With HSE06 + spin-orbit coupling, we obtain for LiSbS2 in C2/c an intrinsic electrical conductivity in the most conductive direction divided by the relaxation time at 600 K of 0.0015 ×10¹⁸ per Ω m s, an intrinsic electrical conductivity in the most conductive direction divided by the relaxation time at 900 K of 0.052 ×10¹⁸ per Ω m s, an undoped σ/τ along the second-best conducting axis at 600 K of 0.0011 ×10¹⁸ per Ω m s, an undoped σ/τ along the second-best conducting axis at 900 K of 0.040 ×10¹⁸ per Ω m s, an undoped electrical conductivity normalised by relaxation time τ (third principal axis, 600 K) of 0.00024 ×10¹⁸ per Ω m s and an undoped electrical conductivity normalised by relaxation time τ (third principal axis, 900 K) of 0.0079 ×10¹⁸ per Ω m s. With HSE06 + spin-orbit coupling, we obtain for ThGeS in I4/mmm an undoped electrical conductivity over relaxation time at room temperature of 420 ×10¹⁸ per Ω m s, an undoped electrical conductivity over relaxation time at 600 K of 400 ×10¹⁸ per Ω m s and an undoped electrical conductivity over relaxation time at 900 K of 380 ×10¹⁸ per Ω m s. With HSE06 + spin-orbit coupling, we obtain for Nb2Ru3Ge2 in R3m a σaa/τ at zero doping and T = 600 K of 0.011 ×10¹⁸ per Ω m s, a σaa/τ at zero doping and T = 900 K of 0.19 ×10¹⁸ per Ω m s, a σcc/τ at zero doping and T = 600 K of 0.0099 ×10¹⁸ per Ω m s and a σcc/τ at zero doping and T = 900 K of 0.17 ×10¹⁸ per Ω m s. With r²SCAN + spin-orbit coupling, we obtain for CdSiAsP in Cc an undoped electrical conductivity over relaxation time at 900 K of 0.00063 ×10¹⁸ per Ω m s. With HSE06 + spin-orbit coupling, we obtain for AgCuHgSnS4 in I-4 a σaa/τ at zero doping and T = 600 K of 0.0043 ×10¹⁸ per Ω m s, a σaa/τ at zero doping and T = 900 K of 0.085 ×10¹⁸ per Ω m s, a σcc/τ at zero doping and T = 600 K of 0.0046 ×10¹⁸ per Ω m s and a σcc/τ at zero doping and T = 900 K of 0.089 ×10¹⁸ per Ω m s. Calculations on niobium monophosphide (NbP) in I41md with HSE06 + spin-orbit coupling yield a σaa/τ at zero doping and T = 300 K of 32 ×10¹⁸ per Ω m s, a σaa/τ at zero doping and T = 600 K of 48 ×10¹⁸ per Ω m s, a σaa/τ at zero doping and T = 900 K of 67 ×10¹⁸ per Ω m s, a σcc/τ at zero doping and T = 300 K of 7.7 ×10¹⁸ per Ω m s, a σcc/τ at zero doping and T = 600 K of 14 ×10¹⁸ per Ω m s and a σcc/τ at zero doping and T = 900 K of 21 ×10¹⁸ per Ω m s. With r²SCAN + spin-orbit coupling, we obtain for AgPt2Se3 in P-3m1 (remark: The undoped crystal's own electrons and holes change the coefficient by 10 μV/K or more up to 10¹⁹ per cm³ at 300 K, up to 10²⁰ at 600 K and up to 10²¹ at 900 K, and the second set's often at heavier doping and lower temperature too. Those values, of which some even have their sign reversed, hang on the gap, and on giving electrons and holes the same relaxation time. r2SCAN usually makes a gap too narrow. HSE06 gives these bands a gap of 0.55 eV) an undoped electrical conductivity over relaxation time at room temperature of 0.086 ×10¹⁸ per Ω m s, an undoped electrical conductivity over relaxation time at 600 K of 2.5 ×10¹⁸ per Ω m s and an undoped electrical conductivity over relaxation time at 900 K of 9.5 ×10¹⁸ per Ω m s. Calculations on Ag4TiSe4 in I-42m with r²SCAN + spin-orbit coupling (remark: The undoped crystal's own electrons and holes change the coefficient by 10 μV/K or more up to 10¹⁸ per cm³ at 900 K, and the second set's often at heavier doping and lower temperature too. Those values hang on the gap, and on giving electrons and holes the same relaxation time. r2SCAN usually makes a gap too narrow) yield a σaa/τ at zero doping and T = 600 K of 4.7e-05 ×10¹⁸ per Ω m s, a σaa/τ at zero doping and T = 900 K of 0.0051 ×10¹⁸ per Ω m s, a σcc/τ at zero doping and T = 600 K of 8.2e-06 ×10¹⁸ per Ω m s and a σcc/τ at zero doping and T = 900 K of 0.0012 ×10¹⁸ per Ω m s.